When Hg3ZnTe4 [I-42m] is calculated with r2SCAN, the unit cell volume is 536.6 Å³ and the number of atoms in the cell is 16.
When ZnSnO3 [R32] is calculated with rigid-ion Morse (force field), the unit cell volume (hexagonal axes) is 334.3 Å³ and the number of atoms in the cell is 30.
We ran PET-OMat-S (machine-learned potential) on CaLaSi2 [Amm2] and found that its unit cell volume (Z = 2) is 198.0 Å³.
We ran PBE on spinel LiTi2O4 [Fd-3m] and found that its unit cell volume is 601.1 Å³ and its number of formula units Z is 8.
We ran r2SCAN on GaBN2 [P-4m2] and found that its unit cell volume is 33.70 Å³ and its number of atoms in the cell is 4.
We ran r2SCAN on Ta2CoRu5B2 [P4/mbm] and found that its unit cell volume is 252.4 Å³, its number of formula units Z is 2 and its volume per atom is 12.62 Å³.
We ran r2SCAN on Pb3HfZr2S9 [P3m1] and found that its unit cell volume is 388.7 Å³ and its number of formula units Z is 1.
We ran PBEsol on Ta2NbRu [P4/mmm] and found that its unit cell volume (Z = 1) is 65.32 Å³ and its volume per atom is 16.33 Å³.
When SnTiO4 [I41md] is calculated with PBE, the unit cell volume is 280.2 Å³ and the number of formula units Z is 4.
We ran PET-OMat-S (machine-learned potential) on Ba5Cd6 [P-6m2] and found that its unit cell volume is 410.7 Å³ and its number of formula units Z is 1.
We ran LAK on YAu2GaAl [P4/nmm] and found that its unit cell volume is 201.5 Å³ and its number of formula units Z is 2.
We ran r2SCAN on Ni2B [I4/mcm] and found that its unit cell volume (12 atoms) is 102.2 Å³ and its volume per atom is 8.520 Å³.
We ran MACE-MPA-0 (machine-learned potential) on Hg3S2Se [R3m] and found that its unit cell volume (hexagonal axes) is 511.3 Å³, its number of atoms in the cell is 18 and its volume per atom is 28.41 Å³.
When Mo2Ge3 [I4/mmm] is calculated with optPBE-vdW, the unit cell volume (Z = 2) is 156.2 Å³.
When Ti2Cu [Fd-3m] is calculated with SevenNet-l3i5 (machine-learned potential), the unit cell volume (Z = 32) is 1499 Å³.
When Pd4AgO8 [C2/m] is calculated with PBEsol, the unit cell volume (26 atoms) is 354.8 Å³.
When IrPd6Pt18Cu7 [R32] is calculated with r2SCAN, the unit cell volume (hexagonal axes, 96 atoms) is 1388 Å³.
When CaZnSe2 [I-42d] is calculated with HSEsol, the unit cell volume is 401.4 Å³ and the number of formula units Z is 4.
When Sc7Pt3 [P63mc] is calculated with r2SCAN, the unit cell volume (Z = 2) is 432.4 Å³.
We ran PBEsol on CsGeFI2 [Pm] and found that its unit cell volume is 365.1 Å³ and its number of formula units Z is 2.
We ran PBEsol on CuZn [R-3m] and found that its unit cell volume (hexagonal axes) is 74.54 Å³ and its number of formula units Z is 3.
We ran r2SCAN+rVV10 on Be3(PO4)2·2H2O [C2/c] and found that its unit cell volume (Z = 4) is 677.2 Å³.
We ran r2SCAN on Ti4IrRh [P4/mmm] and found that its unit cell volume (Z = 1) is 91.34 Å³.
When Ni2GaS4 [Fd-3m] is calculated with r2SCAN, the unit cell volume is 921.1 Å³ and the number of formula units Z is 8.
We ran r2SCAN on NaCuZrSe2S [Cmcm] and found that its unit cell volume (Z = 4) is 505.7 Å³.
We ran TM on K3Na2AuO2Te [P-4m2] and found that its unit cell volume (9 atoms) is 237.6 Å³.
We ran PBEsol on ZrTiN2O [C2/m] and found that its unit cell volume (Z = 4) is 239.4 Å³.
We ran SevenNet-l3i5 (machine-learned potential) on InAlTe2 [Cm] and found that its unit cell volume is 533.9 Å³, its number of formula units Z is 4 and its volume per atom is 33.37 Å³.
When Ca2PbO4 [Pbam] is calculated with r2SCAN, the unit cell volume (14 atoms) is 193.2 Å³.
When ScGaO3 [Pm-3m] is calculated with MACE-MPA-0+D3(BJ) (machine-learned potential), the unit cell volume is 53.19 Å³ and the number of formula units Z is 1.
We ran PBEsol on SiC [P63/mmc] and found that its unit cell volume (4 atoms) is 33.83 Å³.
When BaSnSSe [Pmm2] is calculated with PBEsol, the unit cell volume (4 atoms) is 122.9 Å³.